DFT results

r²SCAN gives hexagonal Sc3CuAu2In3 [P-62m, no. 189] an optical absorption per unit volume of a small spherical particle in water between 400 and 700 nm of 15 μm²/μm³ and an optical absorption per unit volume of a small spherical particle in water between 700 and 1350 nm of 3.9 μm²/μm³. r²SCAN gives orthorhombic NiPt [Pmmn, no. 59] an optical absorption per unit volume of a small spherical particle in water between 400 and 700 nm of 13 μm²/μm³ and an optical absorption per unit volume of a small spherical particle in water between 700 and 1350 nm of 3.0 μm²/μm³. r²SCAN gives Y3NiIn3Si2 [P-62m] an optical absorption per unit volume of a small spherical particle in water between 400 and 700 nm of 11 μm²/μm³ and an optical absorption per unit volume of a small spherical particle in water between 700 and 1350 nm of 4.5 μm²/μm³. r²SCAN predicts that orthorhombic Ni2ZrIn [Pmma, no. 51] has an optical absorption per unit volume of a small spherical particle in water between 400 and 700 nm of 15 μm²/μm³ and an optical absorption per unit volume of a small spherical particle in water between 700 and 1350 nm of 4.1 μm²/μm³. r²SCAN predicts that orthorhombic ordered IrSn0.5Ge0.5 [Pmmn, no. 59] has an optical absorption per unit volume of a small spherical particle in water between 400 and 700 nm of 17 μm²/μm³ and an optical absorption per unit volume of a small spherical particle in water between 700 and 1350 nm of 5.9 μm²/μm³. r²SCAN gives monoclinic CaCu2In2 [C2/m, no. 12] an optical absorption per unit volume of a small spherical particle in water between 400 and 700 nm of 23 μm²/μm³ and an optical absorption per unit volume of a small spherical particle in water between 700 and 1350 nm of 4.6 μm²/μm³. r²SCAN predicts that YMgPt2P2 [P63/mmc] has an optical absorption per unit volume of a small spherical particle in water between 400 and 700 nm of 27 μm²/μm³ and an optical absorption per unit volume of a small spherical particle in water between 700 and 1350 nm of 6.4 μm²/μm³. r²SCAN predicts that hexagonal HfRuC [P-62m, no. 189] has an optical absorption per unit volume of a small spherical particle in water between 400 and 700 nm of 8.5 μm²/μm³ and an optical absorption per unit volume of a small spherical particle in water between 700 and 1350 nm of 4.9 μm²/μm³. r²SCAN+rVV10 predicts that Y8PtTe4Se3 [R-3m] has an optical absorption per unit volume of a small spherical particle in water between 400 and 700 nm of 20 μm²/μm³ and an optical absorption per unit volume of a small spherical particle in water between 700 and 1350 nm of 13 μm²/μm³. r²SCAN gives trigonal KMnTc2O8 [P-3m1, no. 164] an optical absorption per unit volume of a small spherical particle in water between 400 and 700 nm of 3.9 μm²/μm³ and an optical absorption per unit volume of a small spherical particle in water between 700 and 1350 nm of 0.65 μm²/μm³. r²SCAN predicts that orthorhombic Y8Ru3Au2 [Cmmm, no. 65] has an optical absorption per unit volume of a small spherical particle in water between 400 and 700 nm of 21 μm²/μm³ and an optical absorption per unit volume of a small spherical particle in water between 700 and 1350 nm of 7.3 μm²/μm³. r²SCAN gives La2IrSn2 [C2/m] an optical absorption per unit volume of a small spherical particle in water between 400 and 700 nm of 15 μm²/μm³ and an optical absorption per unit volume of a small spherical particle in water between 700 and 1350 nm of 5.7 μm²/μm³. r²SCAN gives hexagonal Ti4RhC2Se [P-6m2, no. 187] an optical absorption per unit volume of a small spherical particle in water between 400 and 700 nm of 13 μm²/μm³ and an optical absorption per unit volume of a small spherical particle in water between 700 and 1350 nm of 5.7 μm²/μm³. r²SCAN+rVV10 predicts that rhombohedral manganese ditelluride [R-3m, no. 166] has an optical absorption per unit volume of a small spherical particle in water between 400 and 700 nm of 21 μm²/μm³ and an optical absorption per unit volume of a small spherical particle in water between 700 and 1350 nm of 8.5 μm²/μm³. r²SCAN gives SrMgRhZn2 [P4/mmm] an optical absorption per unit volume of a small spherical particle in water between 400 and 700 nm of 20 μm²/μm³ and an optical absorption per unit volume of a small spherical particle in water between 700 and 1350 nm of 14 μm²/μm³. r²SCAN gives CaRh4Ga6 [P-6m2] an optical absorption per unit volume of a small spherical particle in water between 400 and 700 nm of 18 μm²/μm³ and an optical absorption per unit volume of a small spherical particle in water between 700 and 1350 nm of 3.8 μm²/μm³. r²SCAN gives Hf3Ni2Si3 [Cmcm] an optical absorption per unit volume of a small spherical particle in water between 400 and 700 nm of 14 μm²/μm³ and an optical absorption per unit volume of a small spherical particle in water between 700 and 1350 nm of 5.4 μm²/μm³. r²SCAN+rVV10 gives orthorhombic SrLa4P5 [Immm, no. 71] an optical absorption per unit volume of a small spherical particle in water between 400 and 700 nm of 13 μm²/μm³ and an optical absorption per unit volume of a small spherical particle in water between 700 and 1350 nm of 8.8 μm²/μm³. r²SCAN gives cubic Ag3Te [Pm-3m, no. 221] an optical absorption per unit volume of a small spherical particle in water between 400 and 700 nm of 13 μm²/μm³ and an optical absorption per unit volume of a small spherical particle in water between 700 and 1350 nm of 11 μm²/μm³. r²SCAN+rVV10 gives monoclinic TlCuAsSe3 [P21/m, no. 11] an optical absorption per unit volume of a small spherical particle in water between 400 and 700 nm of 8.0 μm²/μm³ and an optical absorption per unit volume of a small spherical particle in water between 700 and 1350 nm of 5.1 μm²/μm³. r²SCAN predicts that tetragonal Zn3GaO4 [I-42m, no. 121] has an optical absorption per unit volume of a small spherical particle in water between 400 and 700 nm of 3.3 μm²/μm³ and an optical absorption per unit volume of a small spherical particle in water between 700 and 1350 nm of 56 μm²/μm³. r²SCAN gives tetragonal Nb6NiRu [I4/mmm, no. 139] an optical absorption per unit volume of a small spherical particle in water between 400 and 700 nm of 11 μm²/μm³ and an optical absorption per unit volume of a small spherical particle in water between 700 and 1350 nm of 2.7 μm²/μm³. r²SCAN gives Ba2CaMg [P4mm] an optical absorption per unit volume of a small spherical particle in water between 400 and 700 nm of 45 μm²/μm³ and an optical absorption per unit volume of a small spherical particle in water between 700 and 1350 nm of 7.7 μm²/μm³. r²SCAN predicts that LaPt2GaAl [P4/nmm] has an optical absorption per unit volume of a small spherical particle in water between 400 and 700 nm of 25 μm²/μm³ and an optical absorption per unit volume of a small spherical particle in water between 700 and 1350 nm of 5.4 μm²/μm³. r²SCAN predicts that trigonal Ca2Ir12P7 [P-3, no. 147] has an optical absorption per unit volume of a small spherical particle in water between 400 and 700 nm of 10 μm²/μm³ and an optical absorption per unit volume of a small spherical particle in water between 700 and 1350 nm of 4.5 μm²/μm³. r²SCAN+rVV10 gives NaAg2Br4 [Imma] an optical absorption per unit volume of a small spherical particle in water between 400 and 700 nm of 5.0 μm²/μm³ and an optical absorption per unit volume of a small spherical particle in water between 700 and 1350 nm of 23 μm²/μm³. r²SCAN+rVV10 gives SrLaTe2 [R-3m] an optical absorption per unit volume of a small spherical particle in water between 400 and 700 nm of 6.3 μm²/μm³ and an optical absorption per unit volume of a small spherical particle in water between 700 and 1350 nm of 23 μm²/μm³. r²SCAN predicts that trigonal Y2Ag6Al [P-3m1, no. 164] has an optical absorption per unit volume of a small spherical particle in water between 400 and 700 nm of 36 μm²/μm³ and an optical absorption per unit volume of a small spherical particle in water between 700 and 1350 nm of 2.8 μm²/μm³. r²SCAN predicts that NiAs-type manganese monoantimonide has an optical absorption per unit volume of a small spherical particle in water between 400 and 700 nm of 22 μm²/μm³ and an optical absorption per unit volume of a small spherical particle in water between 700 and 1350 nm of 5.9 μm²/μm³. r²SCAN predicts that tetragonal Zr3FeRh2 [P4/mmm, no. 123] has an optical absorption per unit volume of a small spherical particle in water between 400 and 700 nm of 15 μm²/μm³ and an optical absorption per unit volume of a small spherical particle in water between 700 and 1350 nm of 5.7 μm²/μm³. r²SCAN gives hexagonal diiron silicide [P-62m, no. 189] an optical absorption per unit volume of a small spherical particle in water between 400 and 700 nm of 15 μm²/μm³ and an optical absorption per unit volume of a small spherical particle in water between 700 and 1350 nm of 3.6 μm²/μm³. r²SCAN predicts that Hf2Ru5AlB2 [P4/mbm] has an optical absorption per unit volume of a small spherical particle in water between 400 and 700 nm of 9.2 μm²/μm³ and an optical absorption per unit volume of a small spherical particle in water between 700 and 1350 nm of 7.2 μm²/μm³.